formula; symmetry; case; functional; remark; result
Li3Zn2SbO6; C2/m, No. 12; point defect N(O), Wyckoff position 8j (0.23, 0.34, 0.74); DD-RSH-CAM; -; "ε(+/0) − Ev 2.07 eV; Ec − ε(+/0) 4.28 eV; ε(0/-) − Ev 3.18 eV; Ec − ε(0/-) 3.18 eV"
Te2SO7; Pmn21, No. 31; point defect C(O), 2a position with (x, y, z) = (0, 0.36, 0.78); HSE06; The perfect crystal gains by a distortion that a defect or a carrier set off in another calculation, so it is probably unstable at 0 K, and these numbers are for the undistorted form; "ε(2+/0) − Ev 2.09 eV; Ec − ε(2+/0) 2.36 eV; ε(0/-) − Ev 2.27 eV; Ec − ε(0/-) 2.18 eV; ε(-/2-) − Ev 2.45 eV; Ec − ε(-/2-) 2.00 eV"
MgZn2N2; P-3m1; Al on Mg's site; r2SCAN with HSE06 band edges; -; "ε(+/0) − Ev 1.45 eV; Ec − ε(+/0) 0.00 eV"
Al5As3S3; Pmm2, No. 25; point defect As(Al), 1a position with (x, y, z) = (0, 0, 0); r2SCAN with HSE06 band edges; further charges may be stable; "ε(2+/+) − Ev 0.47 eV; Ec − ε(2+/+) 1.84 eV; ε(+/0) − Ev 1.05 eV; Ec − ε(+/0) 1.26 eV"
Mg2InPN4; Pmn21, No. 31; point defect N(i); r2SCAN with HSE06 band edges; -; "ε(2+/+) − Ev 0.54 eV; Ec − ε(2+/+) 2.68 eV; ε(+/0) − Ev 1.12 eV; Ec − ε(+/0) 2.09 eV; ε(0/-) − Ev 2.47 eV; Ec − ε(0/-) 0.75 eV"
Ho2Si4CN6; P21/c, No. 14; point defect C(Si), 4e (0.5, 0.52, 0.25); HSE06; 4f levels left out; "ε(2+/0) − Ev 0.92 eV; Ec − ε(2+/0) 3.51 eV; ε(0/2-) − Ev 3.84 eV; Ec − ε(0/2-) 0.59 eV"
K2ThSeS2; C2/m, No. 12; point defect Nb(Th); HSE06; -; "ε(2+/+) − Ev 0.52 eV; Ec − ε(2+/+) 3.14 eV; ε(+/0) − Ev 1.84 eV; Ec − ε(+/0) 1.83 eV; ε(0/-) − Ev 2.56 eV; Ec − ε(0/-) 1.10 eV"
Mg3ZnO4; Cmmm, No. 65; point defect V(Mg), 2a position with (x, y, z) = (0, 0, 0); HSE06; -; "ε(2+/-) − Ev 0.60 eV; Ec − ε(2+/-) 4.68 eV; ε(-/2-) − Ev 1.01 eV; Ec − ε(-/2-) 4.28 eV"
Y4Al2O9; P21/c, No. 14; point defect V(Al), 4e (0.22, 0.18, 0.63); r2SCAN with HSE06 band edges; further charges may be stable; "ε(0/3-) − Ev 2.46 eV; Ec − ε(0/3-) 3.57 eV"
Zn2SnSiP4; I-4, No. 82; point defect V(Sn); HSE06; further charges may be stable; "ε(3-/4-) − Ev 1.87 eV; Ec − ε(3-/4-) 0.08 eV"
Zn4Te3Se; P-43m, No. 215; point defect F(Se); HSE06; -; "ε(+/-) − Ev 1.55 eV; Ec − ε(+/-) 0.54 eV"
CuMgInTe3; Cm, No. 8; point defect Zn(Cu); r2SCAN+rVV10 with HSE06 band edges; -; "ε(+/0) − Ev 1.40 eV; Ec − ε(+/0) 0.02 eV"
SnGeS3; P21/c, No. 14; point defect V(Sn); r2SCAN+rVV10 with HSE06 band edges; further charges may be stable; "ε(2+/0) − Ev 0.18 eV; Ec − ε(2+/0) 1.99 eV; ε(-/2-) − Ev 0.46 eV; Ec − ε(-/2-) 1.70 eV"
SrCuAs; P63/mmc, No. 194; point defect Cu(Sr); HSE06; -; "ε(0/-) − Ev 0.00 eV; Ec − ε(0/-) 0.54 eV"
VOF3; P21/c, No. 14; point defect H(i); DD-RSH-CAM; further charges may be stable; "ε(+/0) − Ev 3.93 eV; Ec − ε(+/0) 4.71 eV"
SrMgF4; Cmc21, No. 36; point defect S(F), 4a position with (x, y, z) = (0, 0.08, 0.57); r2SCAN with HSE06 band edges; further charges may be stable; "ε(3+/+) − Ev 2.55 eV; Ec − ε(3+/+) 6.58 eV; ε(+/0) − Ev 3.62 eV; Ec − ε(+/0) 5.51 eV; ε(0/-) − Ev 4.50 eV; Ec − ε(0/-) 4.63 eV"
Hf3GeO8; I-42m, No. 121; point defect O(i); r2SCAN with HSE06 band edges; -; "ε(2+/+) − Ev 0.54 eV; Ec − ε(2+/+) 5.84 eV; ε(+/0) − Ev 0.93 eV; Ec − ε(+/0) 5.45 eV; ε(0/2-) − Ev 2.53 eV; Ec − ε(0/2-) 3.85 eV"
Na3BP2; P21/c, No. 14; point defect Si(P), 4e (0.0, 0.72, 0.36); HSE06; -; "ε(+/0) − Ev 0.33 eV; Ec − ε(+/0) 2.28 eV; ε(0/-) − Ev 1.00 eV; Ec − ε(0/-) 1.61 eV"
Sr6SnO8; Fm-3m, No. 225; point defect Al(Sn); r2SCAN with HSE06 band edges; further charges may be stable; "ε(0/-) − Ev 1.57 eV; Ec − ε(0/-) 2.39 eV"
CdGa4As4S; R3m, No. 160; point defect V(S); HSE06; -; "ε(2+/0) − Ev 0.13 eV; Ec − ε(2+/0) 1.11 eV"
Cu2InAlTe4; I-42m; interstitial H; r2SCAN+rVV10 with HSE06 band edges; -; "ε(+/-) − Ev 0.52 eV; Ec − ε(+/-) 0.67 eV"
t-ZrO2; -; point defect W(Zr); HSE06; -; "ε(2+/+) − Ev 3.30 eV; Ec − ε(2+/+) 2.42 eV; ε(+/0) − Ev 3.73 eV; Ec − ε(+/0) 1.99 eV; ε(0/3-) − Ev 5.17 eV; Ec − ε(0/3-) 0.55 eV"
PdGeO4; C2/m; N on O's site, site 4i at 0.39 0 0.14; r2SCAN+rVV10 with HSE06 band edges; -; "ε(+/0) − Ev 0.43 eV; Ec − ε(+/0) 2.69 eV; ε(0/-) − Ev 2.18 eV; Ec − ε(0/-) 0.93 eV"
CuMg2InS4; I-42m, No. 121; point defect F(S); HSE06; -; "ε(+/0) − Ev 1.58 eV; Ec − ε(+/0) 0.83 eV; ε(0/-) − Ev 1.82 eV; Ec − ε(0/-) 0.58 eV"
Li4GeO4; Cmcm; interstitial Ge; r2SCAN with HSE06 band edges; -; "ε(0/-) − Ev 4.76 eV; Ec − ε(0/-) 1.43 eV; ε(-/2-) − Ev 5.10 eV; Ec − ε(-/2-) 1.09 eV"
Ruddlesden–Popper NaNdTiO4; P4/nmm, No. 129; point defect Co(Ti); r2SCAN with HSE06 band edges; "further charges may be stable; The perfect crystal gains by a distortion that a defect or a carrier set off in another calculation, so it is probably unstable at 0 K, and these numbers are for the undistorted form; 4f levels left out"; "ε(2+/+) − Ev 0.22 eV; Ec − ε(2+/+) 4.06 eV; ε(+/0) − Ev 1.24 eV; Ec − ε(+/0) 3.05 eV; ε(0/-) − Ev 1.81 eV; Ec − ε(0/-) 2.48 eV"
La3Au3Bi4; I-43d; interstitial Bi; r2SCAN+rVV10 with HSE06 band edges; -; "ε(3+/2+) − Ev 0.29 eV; Ec − ε(3+/2+) 0.48 eV; ε(2+/+) − Ev 0.42 eV; Ec − ε(2+/+) 0.35 eV; ε(+/0) − Ev 0.75 eV; Ec − ε(+/0) 0.02 eV"
KSi2P3; C2/c, No. 15; point defect Cr(Si), Wyckoff site 8f, x = 0.22, y = 0.44, z = 0.63; r2SCAN with HSE06 band edges; further charges may be stable; "ε(+/0) − Ev 0.65 eV; Ec − ε(+/0) 1.03 eV; ε(0/-) − Ev 1.50 eV; Ec − ε(0/-) 0.19 eV"
Ca3WO6; R-3, No. 148; point defect H(i); DD-RSH-CAM; -; "ε(+/0) − Ev 4.90 eV; Ec − ε(+/0) 1.55 eV; ε(0/-) − Ev 5.92 eV; Ec − ε(0/-) 0.53 eV"
AgCuCdSiSe4; I-4, No. 82; point defect Sr(Ag); r2SCAN with HSE06 band edges; -; "ε(+/0) − Ev 1.36 eV; Ec − ε(+/0) 0.01 eV"
SrB2S4; P21/c, No. 14; point defect V(S), 4e (0.37, 0.6, 0.83); r2SCAN with HSE06 band edges; further charges may be stable; "ε(2+/0) − Ev 1.66 eV; Ec − ε(2+/0) 2.17 eV; ε(0/-) − Ev 2.33 eV; Ec − ε(0/-) 1.50 eV; ε(-/2-) − Ev 3.52 eV; Ec − ε(-/2-) 0.31 eV"
MgSO4; Cmcm; Sc on Mg's site; HSE06; -; "ε(+/0) − Ev 5.30 eV; Ec − ε(+/0) 2.49 eV; ε(0/-) − Ev 5.56 eV; Ec − ε(0/-) 2.23 eV; ε(-/3-) − Ev 7.32 eV; Ec − ε(-/3-) 0.47 eV"